DD-RSH-CAM gives MgHgTe2 (space group I-42d) a theoretical Eg (DD-RSH-CAM) of 2.02 eV.